Computed values

According to a thermal average over PBEsol's bands (fitted to HSE06's, with spin-orbit coupling), hexagonal ZrCl2 (P6_3/mmc) has a holes' conductivity mass on HSE06's bands of 0.643 mₑ.